{"formula": "B2 CoHf", "sg": "Pm-3m", "measured": "a = 3.165 Å (primitive cubic, powder, mechanically alloyed)", "xc": "PBEsol", "lattice parameter a [angstrom]": 3.109}
{"formula": "Pd3ErS4", "sg": "Pm-3n", "xc": "r2SCAN", "real relative permittivity (n² − k²) at 633 nm": 13, "imaginary part of the relative permittivity at 633 nm": 13}